{"compound": "Tl₂NbIO₆", "space_group": "R3m", "method": "r2SCAN", "cell volume (hexagonal axes) [Å³]": 479.4, "number of atoms in the cell": 30}
{"compound": "chalcopyrite silver aluminum telluride", "method": "PBEsol", "unit cell volume (16 atoms) [Å³]": 478.6}
{"compound": "Sr₂MgZr₃N₆", "space_group": "C2/m", "method": "r2SCAN", "conventional cell volume (Z = 2) [Å³]": 331.0}
{"compound": "2H-gadolinium diiodide", "method": "r2SCAN+rVV10", "cell volume [Å³]": 218.7, "number of formula units Z": 2}
{"compound": "K₇Si₃C₃₂F₂₁", "space_group": "P1", "method": "r2SCAN+rVV10", "cell volume V (63 atoms) [Å³]": 835.4, "volume per atom [Å³]": 13.26}
{"compound": "FeSeS", "space_group": "P213", "method": "PET-OMat-S (machine-learned potential)", "unit cell volume [Å³]": 173.7, "number of formula units Z": 4}
{"compound": "Pt₂PdAl", "space_group": "P4/mbm", "method": "HSE06", "unit cell volume [Å³]": 117.7, "number of formula units Z": 2}
{"compound": "Na₃AuO", "space_group": "Pm-3m", "method": "r2SCAN", "unit cell volume (Z = 1) [Å³]": 93.55, "volume per atom [Å³]": 18.71}
{"compound": "alpha-gallium oxide", "method": "r2SCAN+D3(BJ)-ATM", "unit cell volume (hexagonal axes) [Å³]": 287.7, "number of formula units Z": 6}
{"compound": "rock salt strontium telluride", "method": "PBEsol", "volume of the unit cell (Z = 4) [Å³]": 289.0, "volume per atom [Å³]": 36.12}
{"compound": "KGaMo2O8", "space_group": "C2/c", "method": "r2SCAN", "cell volume V (48 atoms) [Å³]": 782.4, "volume per atom [Å³]": 16.30}
{"compound": "PdNi₂AuIn₆", "space_group": "Pm", "method": "PET-OMat-S (machine-learned potential)", "volume of the conventional unit cell (Z = 1) [Å³]": 201.1}